First-principles data

tetragonal MgZr₂In₃ (space group P4/mmm, #123) by r2SCAN → cell volume (6 atoms) 132.7 Å³, volume per atom 22.11 Å³